Computed values

1. AlGaAs2(110) contacted by Ga: r2SCAN with HSE06 band edges (remark: this method failed a lab check: a barrier's change between two contacts on one III–V crystal; this method failed a lab check: a barrier's change between two nitrides or other such compounds on Si or Ge) n-type Schottky barrier height 1.15 eV, p-type Schottky barrier height 0.591 eV
2. OsK2O2Br4 in I4/mmm, no. 139: hybrid DFT (HSE06) density 3.980 g/cm3, ⟨dNN⟩ 2.485 Å, length of lattice vector a 7.534 Å, unit-cell edge length c 9.115 Å, average Br nearest-neighbor distance 2.550 Å
3. GaInZn2 in Cmcm, no. 63: DFT (r2SCAN) absorptive part of the interband relative permittivity at 0.5 eV 142, absorptive part of the interband relative permittivity at 0.75 eV 101, absorptive part of the interband relative permittivity at 1 eV 62, absorptive part of the interband relative permittivity at 1.25 eV 43, absorptive part of the interband relative permittivity at 1.5 eV 43, absorptive part of the interband relative permittivity at 2 eV 26
4. Ta3LaO9 in P21/m, no. 11, La monovacancy (V_La): r2SCAN with HSE06 band edges (remark: By its imaginary polar vibration the perfect crystal would distort at 0 K, and these numbers are for the undistorted form) charge-state transition level (2−/3−) referenced to the VBM 1.10 eV, charge-state transition level (2−/3−) under the CBM 3.56 eV
5. Mn5Ta4Sc in P4/mmm, no. 123: r2SCAN+SOC magnetocrystalline anisotropy constant -4.04 MJ/m³, magnetocrystalline anisotropy (MCA) -1.9 meV per magnetic atom, spin contribution to the magnetization 0.37 T
6. PuSr2KO6 in P21/c, no. 14: DFT (r2SCAN) ΔEf -2.76 eV atom⁻¹
7. CdCN2 in I-42d, no. 122, +1.5% (100) biaxial strain, out-of-plane dimension fixed: PET-OMAD-S+D3(BJ) (machine-learned potential) (remark: without LO-TO splitting) top zone-centre optical mode 2055 cm^-1
8. Pd2As in P-62m: DFT (r2SCAN) D(EF) 0.54 per eV per atom
9. ThTe2O6 in P21/c, no. 14: DFT (r2SCAN) Fröhlich coupling constant α for electrons 3.77, stabilisation energy of the electron polaron 211 meV, ⟨ħω_LO⟩ 53 meV
10. Bi2GeS4 in R-3m, no. 166: r2SCAN+rVV10 B0 36 GPa
11. NbCsB2O6 in Pmn21, no. 31: hybrid DFT (HSE06) calculated band gap 4.82 eV
12. Nb4Sr3BaO12 in P4/mmm, no. 123: DFT (r2SCAN) ρ × λ (worst axis) 15.1 ×10⁻¹⁶ Ω m²
13. Cu2NiSi in I-4m2, no. 119, neutral Ni monovacancy (V_Ni), 32-atom host supercell, chemical potentials taken from the elemental phases: PET-OMat-S (machine-learned potential) E_form 1.08 eV
14. W3TeO12 in P1, no. 1: r2SCAN's bands fitted to HSE06's (with spin-orbit coupling) HSE06+SOC band gap of the bands used 3.31 eV
15. Y2SbTe in P4/mmm, no. 123: r2SCAN+rVV10 volume 29.2 A^3/atom
16. FrSbCl6 in C2/c, no. 15: r2SCAN+rVV10 nearest-neighbour Sb–Cl distance 2.39 Å, nearest-neighbour Fr–Cl distance 3.62 Å
17. Sr2NF in Fd-3m, no. 227, holes: HSE06+SOC (remark: The holes are so heavy that they may hop rather than move in bands, which the calculation assumes) Seebeck coefficient S at T = 900 K and doping concentration 1e+18 cm⁻³ 935 μV/K, Seebeck coefficient S at T = 900 K and doping concentration 1e+19 cm⁻³ 737 μV/K, Seebeck coefficient S at T = 900 K and doping concentration 1e+20 cm⁻³ 539 μV/K, Seebeck coefficient S at T = 900 K and doping concentration 1e+21 cm⁻³ 343 μV/K
18. C3H3LiMnO6 in P213: r2SCAN+U+rVV10 EFG Vzz (Li) -0.009 ×10²¹ V/m², electric field gradient asymmetry η at the lithium nucleus 0.00, absolute value of the nuclear quadrupole coupling constant of lithium 0.0084 MHz, highest zero-field quadrupole resonance frequency of the Li nuclei 0.0042 MHz, EFG Vzz (Mn) 1.71 ×10²¹ V/m², electric field gradient asymmetry η at the manganese nucleus 0.00
19. Bi2CaF11 in Ibam, no. 72: DFT (r2SCAN) volume 15.8 A^3/atom
20. RaPbTeO6 in P312: DFT (r2SCAN) average Bader charge of Ra 1.75 e, average Bader charge of Pb 2.15 e, average Bader charge of Te 3.37 e, average Bader charge of O -1.21 e
21. Fe2NbSi in Fm-3m, no. 225: vdW-DF2 magnetization M 0.25 μB per atom
22. K2RbCsOCl2 in I4mm, no. 107: r2SCAN+rVV10 calculated minimum direct band gap 1.38 eV
23. RbMnOsO6 in P312: DFT (r2SCAN) number of 2p electrons per oxygen atom in filled states 4.8, centre of gravity of the occupied O 2p states with respect to the top of the valence band -3.70 eV
24. VCsCl6 in R-3m, no. 166: r2SCAN+SOC ΔEf -1.50 eV atom⁻¹